First-principles data

| Crystal | Space group | Case | Method | Result |
|---|---|---|---|---|
| orthorhombic Au2Sn | Pnma | - | DFT-r2SCAN | interband ε2 (3 eV) 7.7; interband ε2 (5 eV) 5.0 |
| rhombohedral In3Ga4P6As | R3m | - | DFT-HSE06 | lowest optical phonon at the zone centre (negative if imaginary) 36.63 cm⁻¹ |
| tetragonal Sc3Cu4 | I4/mmm | - | DFT-r2SCAN | electrons outside the atoms per formula unit 0.16 |
| monoclinic HfSnSi2O7 | C2 | self-trapped hole polaron | DFT-r2SCAN | level above valence band 2.45 eV; hopping barrier 0.48 eV |
| orthorhombic Ca3ZnO4 | Cmmm | - | r2SCAN+SOC | valence spin splitting 0.00 meV; valence spin splitting coefficient α 0.00 eV Å; conduction spin splitting 0.00 meV; conduction spin splitting coefficient α 0.00 eV Å |
| triclinic AsTeSe2 | P1 | - | DFT-r2SCAN | refractive indices for light polarised (at θ = 82° from z and φ = −14° from x) 2.556; refractive indices for light polarised (at θ = 53° from z and φ = −110° from x) 2.838; refractive indices for light polarised (at θ = 38° from z and φ = 87° from x) 3.123 |
| 6H-BaTcO3 | P63/mmc | - | r2SCAN+rVV10 | largest atomic moment 1.44 μB; magnetisation 0.00 T; lead of parallel spins over the best other order -310 meV per magnetic atom |
| titanium disilicide (001) (Fddd) on a rhombohedral iron borate (0001) substrate | - | - | r2SCAN+rVV10 | shortest distance across 1.79 Å; interface dipole -2.46 eV |